DFT results

SnSeS₄ (space group P2/m, monoclinic) by optB88-vdW -> lowest optical phonon at the zone centre (negative if imaginary) 48.51 cm⁻¹
HfTiRuPtSb₂ (space group Cc, monoclinic) by PBEsol -> lowest optical phonon at the zone centre (negative if imaginary) 93.45 cm⁻¹